[HSE06] Ga3Al2As3PSb (C2, no. 5): volume of the conventional unit cell = 939.7 Å³, number of formula units Z = 4
[r²SCAN+rVV10] CaBe2N2 (I4/mcm, no. 140): volume of the conventional unit cell (20 atoms) = 207.4 Å³
[r2SCAN] TaRh3 (P63/mmc): volume of the conventional unit cell = 115.4 Å³, number of formula units Z = 2
[SevenNet-l3i5 (machine-learned potential)] Hg5SSeTe3 (R3m, no. 160): volume of the conventional unit cell (hexagonal axes) = 1013 Å³, number of formula units Z = 3, volume per atom = 33.77 Å³
[HSE06] Pb2ScSbO6 (Imm2, no. 44): volume of the conventional unit cell = 270.2 Å³, number of formula units Z = 2
[HISS] La2Ni2GeP (P-6m2, no. 187): volume of the conventional unit cell = 120.3 Å³, number of formula units Z = 1
[r²SCAN+rVV10] SeIBr (Cm): volume of the conventional unit cell (12 atoms) = 437.8 Å³
[PBEsol] ordered KBr0.5Cl0.5 (P4/mmm, no. 123): volume of the conventional unit cell = 131.6 Å³, number of atoms in the cell = 4
[PBEsol+D3(BJ)] RbCdP (P-6m2, no. 187): volume of the conventional unit cell = 83.30 Å³, number of formula units Z = 1
[PET-MAD-S 1.6+D3(BJ) (machine-learned potential)] BClBrI (P21/m, no. 11): volume of the conventional unit cell = 254.1 Å³, number of atoms in the cell = 8
[r²SCAN+rVV10] Cu5Pd (P4/mmm, no. 123): volume of the conventional unit cell (6 atoms) = 71.48 Å³
[r2SCAN] Rh2ZnGe (P4/mmm, no. 123): volume of the conventional unit cell (Z = 1) = 54.29 Å³
[r2SCAN] Tb3Cu4Ge4 (Immm, no. 71): volume of the conventional unit cell (22 atoms) = 385.7 Å³, volume per atom = 17.53 Å³
[r2SCAN] MgPb2S2Se (P3m1, no. 156): volume of the conventional unit cell = 147.4 Å³, number of formula units Z = 1
[r²SCAN+rVV10] Fe3Sn2Pb (P-6m2, no. 187): volume of the conventional unit cell = 113.2 Å³, number of formula units Z = 1
[rSCAN] Ba2CrNbO6 (Fm-3m, no. 225) (remark: not the ground state): volume of the conventional unit cell (Z = 4) = 520.7 Å³
[MACE-MPA-0 (machine-learned potential)] BaGe7P12 (R-3, no. 148): volume of the conventional unit cell (hexagonal axes, 60 atoms) = 1300 Å³, volume per atom = 21.67 Å³
[PBEsol+U] CdZn5S3Se3 (P3m1, no. 156): volume of the conventional unit cell (Z = 1) = 255.6 Å³, volume per atom = 21.30 Å³
[PBEsol] Zr2TiMoSi4 (Pm, no. 6): volume of the conventional unit cell (Z = 1) = 125.8 Å³
[r²SCAN+D3(BJ)-ATM] LuSi2TaO8 (I-4m2): volume of the conventional unit cell = 258.0 Å³, number of formula units Z = 2, volume per atom = 10.75 Å³
[r2SCAN] AlB2-type ThNi2: volume of the conventional unit cell (Z = 1) = 54.33 Å³
[HSE06] KSrBr3 (Cmcm, no. 63): volume of the conventional unit cell (Z = 4) = 727.6 Å³
[MACE-MPA-0 (machine-learned potential)] Mg2AlNbO6 (R3, no. 146): volume of the conventional unit cell (hexagonal axes, 30 atoms) = 314.9 Å³
[PBEsol] hexagonal close-packed Ta: volume of the conventional unit cell (2 atoms) = 36.32 Å³